At the HLE17 level, Al₂In₃N₃Sb₂ (space group R3m) shows a N(E) within ~0.2 eV of EF of 0.169 states/eV per atom.
At the r2SCAN meta-GGA level, BCuTi (space group Cmcm) (-2.25% (001) biaxial strain) shows a N(E) within ~0.2 eV of EF of 0.321 states/eV per atom, an energy difference ΔE with respect to the unstrained lattice of 13.94 meV atom⁻¹ and an average in-plane stress (σxx + σyy)/2 (tensile > 0) of -9.472 GPa.
According to r2SCAN meta-GGA, Mn₂Si₂Y (space group I4/mmm) (cell parameters taken from ScMn₂Si₂) has a N(E) within ~0.2 eV of EF of 0.509 states/eV per atom, a spin polarisation in the vicinity of the Fermi level of -27.30 % and a highest spin magnetic moment among all atomic sites of 2.286 μ_B. As measured, unstrained Mn2Si2Y (I4/mmm) has an ordered moment of 2.4 μB (for Mn).
At the rev-vdW-DF2 level, AgCa₂In (space group P4/mmm) shows a N(E) within ~0.2 eV of EF of 0.668 states/eV per atom.
At the DFT-LDA level, AuPY (space group P-6m2) shows a N(E) within ~0.2 eV of EF of 0.508 states/eV per atom and an average band velocity magnitude at EF of 4.800 10⁵ m/s.
At the r2SCAN+SOC level, MoV₃ (space group Fm-3m) shows a N(E) within ~0.2 eV of EF of 1.402 states/eV per atom and an average band velocity magnitude at EF of 4.221 10⁵ m/s.
According to rev-vdW-DF2, HfS₆TaZr (space group R3) has a N(E) within ~0.2 eV of EF of 0.389 states/eV per atom.
At the rSCAN level, Ti2Ag (space group I4/mmm) (+1% uniaxial strain along [100]) shows a N(E) within ~0.2 eV of EF of 0.571 states/eV per atom, an average band velocity magnitude at EF of 3.758 10⁵ m/s, an energy difference ΔE with respect to the unstrained lattice of 0.889 meV atom⁻¹ and a tension-positive uniaxial stress of 1.208 GPa.
According to optB86b-vdW, HgMn4S2Te3 (space group R3m) (remark: not the ground state) has a N(E) within ~0.2 eV of EF of 0.469 states/eV per atom, a spin polarisation in the vicinity of the Fermi level of -65.92 % and a highest spin magnetic moment among all atomic sites of 4.354 μ_B.
According to HSE06 hybrid DFT, Pd₄TaW (space group P4/mmm) has a N(E) within ~0.2 eV of EF of 0.620 states/eV per atom.
According to r2SCAN meta-GGA, the (110) facet of Ag₉Cu (space group P4/mmm) (film thickness 6.1 Å) has a N(E) within ~0.2 eV of EF of 0.266 states/eV per atom.
At the r2SCAN+SOC level, Ta5In3 (space group Cmmm) shows a N(E) within ~0.2 eV of EF of 0.548 states/eV per atom.
According to r2SCAN+rVV10, TiNiSi3 (space group Cmmm) has a N(E) within ~0.2 eV of EF of 0.259 states/eV per atom.
At the SG4 level, Pd₃Y₂Zn (space group P4/mmm) (+2% (001) biaxial strain) (remark: doubtful: the k-mesh, or the interpolation on it, may be too coarse) shows a N(E) within ~0.2 eV of EF of 0.505 states/eV per atom, an energy difference ΔE with respect to the unstrained lattice of 7.184 meV atom⁻¹ and an average in-plane stress (σxx + σyy)/2 (tensile > 0) of 3.084 GPa.
At the r2SCAN+SOC level, ψ-Au₃In₂ (+1.6% (10-10) biaxial strain) shows a N(E) within ~0.2 eV of EF of 0.270 states/eV per atom.
At the DFT (PBEsol) level, the (001) facet of AgAu₂CuSn₂ (space group Immm) (film thickness 20.3 Å) (remark: doubtful) shows a N(E) within ~0.2 eV of EF of 0.410 states/eV per atom.
At the PBEsol+SOC level, AlAsInSb (space group P4/mmm) shows a N(E) within ~0.2 eV of EF of 0.509 states/eV per atom and an average band velocity magnitude at EF of 7.549 10⁵ m/s.
At the MVS level, Ga₂Sb (space group P6₃/mmc) ([0001] axis strained uniaxially by -1.2%) (remark: doubtful) shows a N(E) within ~0.2 eV of EF of 0.329 states/eV per atom.
At the MS-PBEl level, InScPt2Ga2 (space group P-3m1) (at 7.5 GPa) (remark: doubtful: the cell isn't fully relaxed) shows a N(E) within ~0.2 eV of EF of 0.401 states/eV per atom.
At the DFT (PBEsol) level, GePd₂Si (space group P2₁) (cell parameters taken from Ni₂GeSi) shows a N(E) within ~0.2 eV of EF of 0.263 states/eV per atom.
According to r2SCAN meta-GGA, Ge₂InTe₃ (space group Immm) (+3% biaxial strain parallel to (001), zero out-of-plane strain) has a N(E) within ~0.2 eV of EF of 0.357 states/eV per atom, an energy difference ΔE with respect to the unstrained lattice of 17.17 meV atom⁻¹ and an average in-plane stress (σxx + σyy)/2 (tensile > 0) of 3.085 GPa.
At the DFT-LDA level, Hf₃Pd₂Ti (space group P4mm) (-1.6% (001) biaxial strain) shows a N(E) within ~0.2 eV of EF of 0.675 states/eV per atom, an energy difference ΔE with respect to the unstrained lattice of 3.453 meV atom⁻¹ and an average in-plane stress (σxx + σyy)/2 (tensile > 0) of -1.871 GPa.
At the r2SCAN meta-GGA level, C₂Sc₂Ti (space group C2/c) shows a N(E) within ~0.2 eV of EF of 0.470 states/eV per atom.
According to r2SCAN meta-GGA, Ni₃S (space group Cmcm) (+3% (001) biaxial strain) has a N(E) within ~0.2 eV of EF of 0.958 states/eV per atom, an energy difference ΔE with respect to the unstrained lattice of 12.37 meV atom⁻¹ and an average in-plane stress (σxx + σyy)/2 (tensile > 0) of 5.522 GPa.
According to PBEsol+SOC, CrSnO2 (space group P63/mmc) (+1.5% biaxial strain in the (11-20) plane) (remark: doubtful: the average over energy may be far from the value at the Fermi level itself, and can even change the other way) has a N(E) within ~0.2 eV of EF of 0.150 states/eV per atom.
According to SCAN, Ag₂Al₃Mo₂Ni (space group P4mm) has a N(E) within ~0.2 eV of EF of 0.450 states/eV per atom, a spin polarisation in the vicinity of the Fermi level of -2.94 % and a highest spin magnetic moment among all atomic sites of 1.063 μ_B.
According to HSE06 hybrid DFT, Ca2CuO3 (space group Immm) (-2% uniaxial strain along [100]) has a N(E) within ~0.2 eV of EF of 0.087 states/eV per atom, an energy difference ΔE with respect to the unstrained lattice of 2.903 meV atom⁻¹ and a tension-positive uniaxial stress of -3.797 GPa.
At the DFT (PBEsol) level, AlCoCu (space group P-62m) (cell parameters taken from TiCoAl) shows a N(E) within ~0.2 eV of EF of 0.824 states/eV per atom, a spin polarisation in the vicinity of the Fermi level of -37.54 % and a highest spin magnetic moment among all atomic sites of 0.590 μ_B.
According to r2SCAN meta-GGA, Fe3Ni7 (space group C2/m) (+4.5% biaxial strain in the (001) plane, other dimensions held) has a N(E) within ~0.2 eV of EF of 0.585 states/eV per atom, a spin polarisation in the vicinity of the Fermi level of -52.46 %, a highest spin magnetic moment among all atomic sites of 3.293 μ_B, an energy difference ΔE with respect to the unstrained lattice of 57.99 meV atom⁻¹ and an average in-plane stress (σxx + σyy)/2 (tensile > 0) of 16.87 GPa.
At the r2SCAN+rVV10 level, the (010) facet of BiCa₂MnO₆ (space group C2/m) (film thickness 11.1 Å) (remark: not the ground state) shows a N(E) within ~0.2 eV of EF of 0.128 states/eV per atom, a spin polarisation in the vicinity of the Fermi level of 42.50 % and a highest spin magnetic moment among all atomic sites of 2.698 μ_B.
According to r2SCAN meta-GGA, the (11-20) facet of Au₆BaGe (space group R-3m) (film thickness 10.2 Å) has a N(E) within ~0.2 eV of EF of 0.275 states/eV per atom.
At the DFT (PBEsol) level, InMnY (space group C2/m) shows a N(E) within ~0.2 eV of EF of 0.662 states/eV per atom, a polycrystalline shear modulus in the Voigt-Reuss-Hill approximation of 38.08 GPa, a Young's modulus (Voigt–Reuss–Hill average) of 99.36 GPa, a Poisson's ratio (Voigt–Reuss–Hill average) of 0.305, an isotropic aggregate VP of 4.412 km/s and a speed of sound (shear waves, polycrystal) of 2.339 km/s.